Simulation summary

| compound | space group | case | method | remark | result |
|---|---|---|---|---|---|
| diamond-cubic germanium | Fd-3m, #227 | Al at a substitutional site complexed with Al at a substitutional site (Al_Ge–Al_Ge) | HSE06 hybrid DFT | - | binding energy Eb for Al_Ge′ + Al_Ge′ + h⁺ -> (Al_Ge–Al_Ge)′ (> 0 is attractive) -0.52 eV; binding energy Eb for Al_Ge′ + Al_Ge′ -> (Al_Ge–Al_Ge)′′ (> 0 is attractive) -0.82 eV |
| monoclinic zirconium oxide | - | interstitial F atom complexed with Ga substituting for Zr (F_i–Ga_Zr) | HSE06 hybrid DFT | F_i can rearrange into a lower defect | binding energy Eb for Ga_Zr′ + F_i′ -> (Ga_Zr–F_i)′′ (> 0 is attractive) 0.18 eV |
| cubic gallium(III) phosphide | - | O substituting for P complexed with N substituting for P (O_P–N_P) | r2SCAN meta-GGA | - | binding energy Eb for N_P^{×} + O_P^{•} -> (N_P–O_P)^{•} (> 0 is attractive) 0.17 eV; binding energy Eb for N_P^{×} + O_P^{×} -> (N_P–O_P)^{×} (> 0 is attractive) 0.25 eV; binding energy Eb for N_P^{×} + O_P′ -> (N_P–O_P)′ (> 0 is attractive) 0.33 eV |
| 2H-tungsten disulphide | P63/mmc, #194 | interstitial H atom complexed with Mo substituting for W (H_i–Mo_W) | HSE06 hybrid DFT | - | binding energy Eb for Mo_W^{×} + H_i^{•} -> (Mo_W–H_i)^{•} (> 0 is attractive) 0.00 eV; binding energy Eb for Mo_W^{×} + H_i^{×} -> (Mo_W–H_i)^{×} (> 0 is attractive) 0.24 eV; binding energy Eb for Mo_W^{×} + H_i′ -> (Mo_W–H_i)′ (> 0 is attractive) 0.27 eV |
| monoclinic HfO2 | P21/c | Nb on Hf's site next to a vacancy of Hf | r2SCAN meta-GGA | Nb_Hf–v_Hf(-4) may not be converged; Nb_Hf–v_Hf can rearrange into a lower defect; v_Hf(-4) may not be converged | binding energy Eb for Nb_Hf^{×} + v_Hf′′′′ -> (Nb_Hf–v_Hf)′′′′ (> 0 is attractive) 0.41 eV |
| β-trisilicon tetranitride | - | missing N atom complexed with Hf substituting for Si (v_N–Hf_Si) | HSE06 hybrid DFT | - | binding energy Eb for Fermi energy at the valence band edge (> 0 is attractive) 1.00 eV; binding energy Eb for Fermi energy at mid-gap (> 0 is attractive) 2.27 eV; binding energy Eb for neutral pair from neutral constituents (> 0 is attractive) 2.27 eV |
| diamond cubic elemental silicon | Fd-3m, #227 | Pt at a substitutional site complexed with In at a substitutional site (Pt_Si–In_Si) | HSE06 hybrid DFT | - | binding energy Eb for Fermi energy at the valence band edge (> 0 is attractive) 1.22 eV; binding energy Eb for Fermi energy at mid-gap (> 0 is attractive) 0.80 eV; binding energy Eb for Fermi energy at the conduction band edge (> 0 is attractive) 0.36 eV; binding energy Eb for neutral pair from neutral constituents (> 0 is attractive) 1.24 eV |
| β-gallia | C2/m, #12 | N substituting for O complexed with Ge substituting for Ga (N_O–Ge_Ga) | HSE06 hybrid DFT | the host may rearrange around Ge_Ga–N_O(+3) | binding energy Eb for Ge_Ga^{•} + N_O^{••} -> (Ge_Ga–N_O)^{•••} (> 0 is attractive) -0.89 eV |
| cubic BAs | F-43m | interstitial H next to interstitial H | HSE06 hybrid DFT | - | binding energy Eb for H_i^{×} + H_i^{×} -> (H_i–H_i)^{×} (> 0 is attractive) 2.11 eV |
| indium gallium zinc oxide (InGaZnO4) | P2/m, #10 | interstitial H atom complexed with Sn substituting for In (H_i–Sn_In), long-range-ordered alloy | HSE06 hybrid DFT | - | binding energy Eb for Fermi energy at the valence band edge (> 0 is attractive) -0.41 eV; binding energy Eb for Fermi energy at mid-gap (> 0 is attractive) -0.41 eV; binding energy Eb for Fermi energy at the conduction band edge (> 0 is attractive) -0.41 eV; binding energy Eb for neutral pair from neutral constituents (> 0 is attractive) -0.41 eV |
| bixbyite In2O3 | Ia-3 | C on O's site next to Ge on In's site | PBE0 | the host may rearrange around C_O–Ge_In(+7); C_O–Ge_In(+7) may not be converged; C_O(+6) may not be converged | binding energy Eb for C_O^{••••••} + Ge_In^{•} -> (C_O–Ge_In)^{•••••••} (> 0 is attractive) -1.33 eV |
| wurtzite gallium(III) nitride | - | missing Ga atom complexed with F substituting for N (v_Ga–F_N) | r2SCAN meta-GGA | - | binding energy Eb for F_N^{••} + v_Ga^{×} -> (F_N–v_Ga)^{••} (> 0 is attractive) 1.64 eV; binding energy Eb for F_N^{••} + v_Ga′ -> (F_N–v_Ga)^{•} (> 0 is attractive) 2.76 eV; binding energy Eb for F_N^{••} + v_Ga′′ -> (F_N–v_Ga)^{×} (> 0 is attractive) 3.47 eV; binding energy Eb for F_N^{••} + v_Ga′′′ -> (F_N–v_Ga)′ (> 0 is attractive) 4.16 eV |
| cubic zinc(II) sulfide | - | missing S atom complexed with Cl substituting for S (v_S–Cl_S) | r2SCAN meta-GGA | the host may rearrange around Cl_S–v_S(0) | binding energy Eb for Cl_S^{•} + v_S′ -> (Cl_S–v_S)^{×} (> 0 is attractive) 0.74 eV |
| α-aluminium oxide | - | La substituting for Al complexed with Ca substituting for Al (La_Al–Ca_Al) | r2SCAN meta-GGA | the host may rearrange around Ca_Al–La_Al(+1) | binding energy Eb for Ca_Al^{×} + La_Al^{•} -> (Ca_Al–La_Al)^{•} (> 0 is attractive) 0.63 eV |
| wurtzite ZnO | P63mc | Ga on Zn's site next to Mg on Zn's site | r2SCAN meta-GGA | - | binding energy Eb for Ga_Zn^{•} + Mg_Zn^{×} -> (Ga_Zn–Mg_Zn)^{•} (> 0 is attractive) -0.01 eV |
| sinoite (disilicon dinitride oxide) | - | interstitial H atom complexed with O on the N site (H_i–O_N) | HSE06 hybrid DFT | the host may rearrange around O_N–H_i(-2) | binding energy Eb for O_N′ + H_i′ -> (O_N–H_i)′′ (> 0 is attractive) 0.35 eV |
| CaF2 | Fm-3m | Na on Ca's site next to Y on Ca's site | r2SCAN meta-GGA | the host may rearrange around Na_Ca–Y_Ca(-2); the host may rearrange around Y_Ca(-1) | binding energy Eb for Na_Ca′ + Y_Ca′ -> (Na_Ca–Y_Ca)′′ (> 0 is attractive) -0.29 eV |
| alpha-quartz silicon dioxide | P3221, #154 | Sn substituting for Si complexed with F substituting for O (Sn_Si–F_O) | PBE0 | the host may rearrange around F_O(0) | binding energy Eb for F_O^{×} + Sn_Si^{×} -> (F_O–Sn_Si)^{×} (> 0 is attractive) 2.27 eV |
| zinc-blende GeSi | F-43m, #216 | Ga substituting for Si complexed with Ga substituting for Si (Ga_Si–Ga_Si), long-range-ordered alloy | HSE06 hybrid DFT | - | binding energy Eb for Fermi energy at the valence band edge (> 0 is attractive) 0.10 eV; binding energy Eb for Fermi energy at mid-gap (> 0 is attractive) -0.31 eV; binding energy Eb for Fermi energy at the conduction band edge (> 0 is attractive) -0.31 eV; binding energy Eb for neutral pair from neutral constituents (> 0 is attractive) 0.10 eV |
| zinc-blende gallium(III) arsenide | F-43m, #216 | O substituting for As complexed with Be substituting for Ga (O_As–Be_Ga) | r2SCAN meta-GGA | the host may rearrange around Be_Ga–O_As(-2); the host may rearrange around O_As(-1) | binding energy Eb for Be_Ga′ + O_As′ -> (Be_Ga–O_As)′′ (> 0 is attractive) 0.23 eV |
| cassiterite (stannic oxide) | - | interstitial H atom complexed with Zn substituting for Sn (H_i–Zn_Sn) | HSE06 hybrid DFT | the host may rearrange around Zn_Sn–H_i(+1); the host may rearrange around Zn_Sn(+2) | binding energy Eb for Fermi energy at the valence band edge (> 0 is attractive) 0.35 eV |
| HfSiO4 | I41/amd | vacancy of Si next to interstitial H | r2SCAN meta-GGA | the host may rearrange around v_Si–H_i(0); v_Si can rearrange into a lower defect | binding energy Eb for v_Si′ + H_i^{•} -> (v_Si–H_i)^{×} (> 0 is attractive) 2.74 eV |
| rhombohedral lanthanum aluminum oxide | R-3c, #167 | interstitial H atom complexed with an interstitial H atom (H_i–H_i) | PBE0 | - | binding energy Eb for H_i^{•} + H_i^{•} -> (H_i–H_i)^{••} (> 0 is attractive) 0.06 eV; binding energy Eb for H_i′ + H_i^{•} -> (H_i–H_i)^{×} (> 0 is attractive) 1.93 eV |
| hafnium zirconate (HfZrO4) | Pc, #7 | W substituting for Hf complexed with Sr substituting for Hf (W_Hf–Sr_Hf), long-range-ordered alloy | HSE06 hybrid DFT | - | binding energy Eb for Sr_Hf′′ + W_Hf^{••} -> (Sr_Hf–W_Hf)^{×} (> 0 is attractive) 0.89 eV; binding energy Eb for Sr_Hf′′ + W_Hf^{•} -> (Sr_Hf–W_Hf)′ (> 0 is attractive) 0.52 eV; binding energy Eb for Sr_Hf′′ + W_Hf^{×} -> (Sr_Hf–W_Hf)′′ (> 0 is attractive) 0.05 eV; binding energy Eb for Sr_Hf′′ + W_Hf′ -> (Sr_Hf–W_Hf)′′′ (> 0 is attractive) -0.14 eV |